First-principles data

Calculations on Magnéli phase V5O9 with r2SCAN+U+rVV10 yield a modulus of rigidity (G) of 89 GPa and a Young's modulus of 233 GPa.
With hybrid DFT (HSE06), we obtain for the (10-10) surface plane of CdSn3Se4 in R-3m (d_slab = 3.6 Å) a theoretical direct gap Eg,dir of 0.542 eV.
With DD-RSH-CAM, we obtain for the point defect Sc(i) in ScI3 in R-3 (remark: further charges may be stable) a charge-state transition level (+2/+3) referenced to the VBM of 1.73 eV, a charge-state transition level (+2/+3) under the CBM of 2.25 eV, a charge-state transition level (+1/+2) referenced to the VBM of 2.94 eV, a charge-state transition level (+1/+2) under the CBM of 1.04 eV, a charge-state transition level (0/+1) referenced to the VBM of 3.27 eV and a donor ionization energy (0/+1) of 0.71 eV.
With hybrid DFT (HSE06), we obtain for Cd5GeBr12 in C2/m a theoretical band-gap energy (incl. SOC) of 3.36 eV.
Calculations on olivine Co2SiO4 with DFT-PBE yield a formation enthalpy of -1.5 eV/atom. Measurements on Co2SiO4 (Pnma) find a formation enthalpy of -353 kcal/mol (single crystal, 298 K).
With DFT (r2SCAN), we obtain for K2N2SO5 in Pnma a band gap pressure coefficient of -22.9 meV/GPa, a theoretical band-gap deformation potential dE_g/d ln V of 0.72 eV, a theoretical volume deformation potential of the minimum direct band gap of 0.68 eV and a bulk modulus −V(∂P/∂V) of 31.3 GPa.
Calculations on stannite Ag2CdGeSe4 with DFT (r2SCAN) (remark: doubtful: the gap is so narrow that the bands may be inverted) yield an effective mass of electrons of 0.06 m_e.
Calculations on InAlSb2 in P-4m2 with HSE06+D3 yield an atomic volume of 31 Å³ per atom.
With DFT (r2SCAN), we obtain for NiPdCuSb in F-43m a volume-specific absorption cross-section σ_abs/V of a small sphere in H₂O (400–700 nm) of 19 μm²/μm³ and a volume-specific absorption cross-section σ_abs/V of a small sphere in H₂O (700–1350 nm) of 10 μm²/μm³.
Calculations on H5As3O10 in P-1 with r2SCAN+rVV10 yield an energy above hull (E_hull) of 0.0 meV/atom, a cohesive energy Ec of 3.94 eV/atom and a ρ of 3.63 g/cm3.
Calculations on Pt6CdSn in P4/mmm with DFT (r2SCAN) yield an interband ε2 at 0.5 eV of 34, an interband ε2 at 0.75 eV of 41, an interband ε2 at 1 eV of 35, an interband ε2 at 1.25 eV of 24, an interband ε2 at 1.5 eV of 35 and an interband ε2 at 2 eV of 38.
Calculations on the point defect V(O) in Ag2Zr(SeO3)2F2 in Cmce (16g, (x, y, z) = (0.18, 0.07, 0.49), μi fixed by the compound's decomposition phases) with r2SCAN with HSE06 band edges (remark: further charges may be stable) yield an E_f(q = +2, EF = E_VBM) of -0.32 eV, an E_f(q = +1, EF = E_VBM) of 0.48 eV and an E_f(q = 0, EF = E_VBM) of 2.16 eV.
With r2SCAN+rVV10 shifted to the HSE06 gap, we obtain for Ba3In2As4 in Pnnm a refractive index in the long-wavelength limit of 3.16, an electronic part of the relative permittivity (εel) of 9.99, a refractive index at 589 nm of 3.56, a Δn (long-wavelength limit) of 0.218, a Δn at 589 nm of 0.334 and a direct absorption edge (α = 1 μm⁻¹) of 0.99 eV.
With r2SCAN+rVV10, we obtain for CoSc6Br10 in P-1 a stiffness matrix element C11 of 69.2 GPa, a stiffness matrix element C12 of 13.8 GPa, a stiffness matrix element C13 of 12.9 GPa, a stiffness matrix element C22 of 60.5 GPa, a stiffness matrix element C23 of 14.4 GPa and a stiffness matrix element C33 of 57.5 GPa.
Calculations on AuInF6 in P41212 with DFT (r2SCAN) yield an energy above hull (E_hull) of 0.0 meV/atom, a cohesive energy Ec of 3.37 eV/atom, a ρ of 6.46 g/cm3 and a spin-orbit-corrected formation energy per atom of -1.997 eV/atom.
Calculations on Ni2Te3Se in C2/m with r2SCAN+rVV10 yield a N(EF) with SOC of 0.51 per eV per atom.
Calculations on Ti8Nb in I4/mmm with DFT (r2SCAN) yield a reflectance at a wavelength of 450 nm of 51 %, a reflectance at a wavelength of 550 nm of 51 %, a reflectance at a wavelength of 633 nm of 55 % and a reflectance at a wavelength of 650 nm of 56 %.
Calculations on YZn in Cmcm with PET-OMat-S (machine-learned potential) yield a frequency of the lowest Γ-point optical mode (negative values denote imaginary frequencies) of 93.67 1/cm.
Calculations on the point defect W(i) in Lu2WO6 in P212121 with r2SCAN with HSE06 band edges (remark: further charges may be stable; From another starting structure this defect rearranged the whole cell, so a lower form exists, its energies are upper limits, and its levels may be wrong) yield a no. of unpaired electrons for defect charge +6 of 0.00, a no. of unpaired electrons for defect charge +5 of 1, a no. of unpaired electrons for defect charge +2 of 0.00, a no. of unpaired electrons for defect charge +1 of 1 and a no. of unpaired electrons for defect charge 0 of 0.00.
Calculations on Ba6PN2 in P-1 with DFT (r2SCAN) yield a lattice parameter a of 4.233 Å, a unit cell dimension b of 9.654 Å and a length of lattice vector c of 9.727 Å.
Calculations on C7H15BrN2O in P21 with r2SCAN+rVV10 yield an energy above hull (E_hull) of 178 meV/atom, a cohesive energy Ec of 4.17 eV/atom and a ρ of 1.47 g/cm3.
Calculations on post-perovskite MgGeO3 in Cmcm with DFT (r2SCAN) yield a root-mean-square displacement of Mg along one axis at 0 K of 0.060 Å, a root-mean-square displacement of Ge along one axis at 0 K of 0.033 Å and a root-mean-square displacement of O along one axis at 0 K of 0.050 Å.
Calculations on Mg2C3 in C2/m with DFT (r2SCAN) yield an energy above hull (E_hull) of 112 meV/atom, a cohesive energy Ec of 5.14 eV/atom and a ρ of 2.59 g/cm3. When it is measured, the density is 2.58 g/cm³ (β, monoclinic).
With DFT (LDA), we obtain for LaYO2 in R-3m an atomic volume of 20 Å³ per atom.
Calculations on AgGaAl5 in P4/mmm with DFT (r2SCAN) yield a nearest-neighbour bond length d(Ag–Al) of 2.69 Å and a nearest-neighbour bond length d(Ga–Al) of 2.79 Å.
Calculations on Rh6Zn5Al in Cmmm with DFT (r2SCAN) yield a volume-specific absorption cross-section σ_abs/V of a small sphere in H₂O (400–700 nm) of 20 μm²/μm³ and a volume-specific absorption cross-section σ_abs/V of a small sphere in H₂O (700–1350 nm) of 7.7 μm²/μm³.
With GW (G0W0@r2SCAN), we obtain for In4GaP3Sb2 in Imm2 a theoretical VBM–CBM gap of 0.5 eV.
Calculations on the C(O)-V(O) associate in m-ZrO2 with DFT (r2SCAN) (remark: C_O–v_O(+6) may not be converged) yield a metastable charge-state transition level (+5/+6) referenced to the VBM of 1.87 eV.
Calculations on the point defect V(Y) in Y4Ti3GeO14 in R-3m (position 3a, x/a = 0, y/b = 0, z/c = 0) with r2SCAN with HSE06 band edges yield a no. of unpaired electrons for defect charge +3 of 0.00, a no. of unpaired electrons for defect charge +1 of 2, a no. of unpaired electrons for defect charge 0 of 1, a no. of unpaired electrons for defect charge -1 of 0.00 and a no. of unpaired electrons for defect charge -3 of 0.00.
Calculations on Y4Fe4B3C in I4mm with r2SCAN+rVV10 yield an atomic volume of 15 Å³ per atom.
With DFT (r2SCAN), we obtain for TaRh2 in Cmmm (+1.5% biaxial strain parallel to (100)) an atomic volume of 15 Å³ per atom.
Calculations on Ba4Nb2O9 in P63/m with DFT (r2SCAN) yield a lattice parameter a of 6.089 Å, a length of lattice vector c of 16.55 Å, a ρ of 5.494 g/cm3 and a mean NN distance of 2.155 Å.